At the r2SCAN+rVV10 level, Ru(SCN)2 (space group C2/m) shows a unit cell volume of 212.8 Å³ and a number of atoms in the cell of 14.
According to r2SCAN, Mg2AlNbO6 (space group Fm-3m) has a unit cell volume (40 atoms) of 431.8 Å³ and a volume per atom of 10.80 Å³.
According to PBEsol, NaCl-type cesium fluoride has a unit cell volume of 210.5 Å³ and a number of formula units Z of 4.
According to HSE06, CuAg3Cd2Si2S4Te4 (space group C2) has a unit cell volume (Z = 2) of 832.9 Å³.
According to PET-OMAD-S (machine-learned potential), TiV3N (space group P4/mmm) has a unit cell volume of 61.18 Å³ and a number of formula units Z of 1.
At the MACE-MPA-0 (machine-learned potential) level, HgZn (space group R-3m) shows a unit cell volume (hexagonal axes) of 126.9 Å³ and a number of formula units Z of 3.
According to BEEF-vdW, Fe3CoSn8 (space group P422) has a unit cell volume (12 atoms) of 233.7 Å³ and a volume per atom of 19.47 Å³.
At the PBEsol level, InAlP2 (space group P-4m2) shows a unit cell volume of 182.3 Å³ and a number of atoms in the cell of 8.
According to SevenNet-l3i5 (machine-learned potential), Cs2ZnF5 (space group P4/mmm) has a unit cell volume of 182.1 Å³ and a number of atoms in the cell of 8.
According to PET-MAD-S 1.6+D3(BJ) (machine-learned potential), In4Ga2Se5S (space group P3m1) has a unit cell volume (Z = 1) of 325.1 Å³ and a volume per atom of 27.09 Å³.
According to MACE-MPA-0 (machine-learned potential), Zr10SiAsSb6 (space group P-31m) has a unit cell volume of 381.6 Å³ and a number of atoms in the cell of 18.
According to r2SCAN+SOC, In2Al2PSbAs2 (space group Pm) has a unit cell volume (8 atoms) of 210.6 Å³ and a volume per atom of 26.33 Å³.
According to PW91, GeSb2Te4 (space group I-4m2) has a unit cell volume of 454.9 Å³, a number of formula units Z of 2 and a volume per atom of 32.49 Å³.
According to PBE, rock salt lutetium monoselenide has a unit cell volume of 178.5 Å³ and a number of atoms in the cell of 8.
According to r2SCAN+SOC, RbLiPtF6 (space group P312) has a unit cell volume (9 atoms) of 148.4 Å³ and a volume per atom of 16.49 Å³.
At the r2SCAN+rVV10 level, LiCuGa2Te4 (space group I-42m) shows a unit cell volume (16 atoms) of 445.4 Å³.